The (110) surface of double perovskite Ba2MnWO6 [Fm-3m] (ending in 2 O over Ba2MnWO2, from the bulk band edges) was studied in r²SCAN+U, where its surface electron affinity equals 2.76 eV.
K3La2AcTe6 [C2/m] was studied in r²SCAN+rVV10, where its field gradient Vzz (La) equals 1.43 ×10²¹ V/m², its field gradient's asymmetry (La) equals 0.01, its quadrupole coupling size (La) equals 7.10 MHz, its highest NQR line (La) equals 1.52 MHz, its field gradient Vzz (Ac) equals 5.48 ×10²¹ V/m² and its field gradient's asymmetry (Ac) equals 0.01.
An atomically thin sheet of BrINbSe2 [P-1, No. 2] (2-layer) was studied in r²SCAN+rVV10, where its cleavage energy equals 0.26 J/m².
La4CoTe [C2/c] was studied in r²SCAN, where its density equals 6.33 g/cm³.